Simulation summary

Task: estimate the r2SCAN result for BaZnSbF (P4/nmm).
Answer: states at Fermi level with spin-orbit coupling 0.06 per eV per atom